melt-quenched amorphous silicon yttrium boron oxide (Si0.87Y0.08B0.05O1.935) / DFT (r2SCAN) (remark: a learned potential made the glass) / low-frequency dielectric constant: 4.881
melt-quenched amorphous zirconium hafnium lanthanum titanium oxide (Zr0.59Hf0.23La0.12Ti0.06O1.94) / DFT (r2SCAN) (remark: a learned potential made the glass) / low-frequency dielectric constant: 23.113
melt-quenched amorphous SiON (36.3 at.% Si, 45.9 at.% O and 17.8 at.% N) / DFT (r2SCAN) (remark: a learned potential made the glass) / low-frequency dielectric constant: 5.13
melt-quenched amorphous hafnium aluminum oxide (Hf0.86Al0.14O1.93) / DFT (r2SCAN) (remark: a learned potential made the glass) / low-frequency dielectric constant: 17.547
melt-quenched amorphous SiMgON (36.9 at.% Si, 3.6 at.% Mg, 23.8 at.% O and 35.7 at.% N) / DFT (r2SCAN) (remark: a learned potential made the glass) / low-frequency dielectric constant: 7.376
melt-quenched amorphous tin zinc germanium oxide (Sn0.64Zn0.25Ge0.11O1.75) / DFT (r2SCAN) (remark: a learned potential made the glass) / low-frequency dielectric constant: 13.708
melt-quenched amorphous Ge-Se-S (39 at.% Se and 12 at.% S, balance Ge) / DFT (r2SCAN) (remark: a learned potential made the glass) / low-frequency dielectric constant: 18.418
melt-quenched amorphous Si:H (33 at.% H, 2.182 g/cc) / DFT (r2SCAN) (remark: a learned potential made the glass) / low-frequency dielectric constant: 13.842
melt-quenched amorphous Ti-Zr-Si-O (cation ratio Ti:Zr:Si = 65:27:8) / DFT (r2SCAN) (remark: a learned potential made the glass) / low-frequency dielectric constant: 25.852
melt-quenched amorphous Ge-S-Te-Se (31 at.% S, 29 at.% Te and 7 at.% Se, balance Ge) / DFT (r2SCAN) (remark: a learned potential made the glass) / low-frequency dielectric constant: 14.816
melt-quenched amorphous hafnium tantalum silicon niobium oxide (Hf0.37Ta0.3Si0.27Nb0.06O2.18) / DFT (r2SCAN) (remark: a learned potential made the glass) / low-frequency dielectric constant: 13.642
melt-quenched amorphous Si0.545N0.455:H (12 at.% H, 2.403 g/cc) / DFT (r2SCAN) (remark: a learned potential made the glass) / low-frequency dielectric constant: 9.137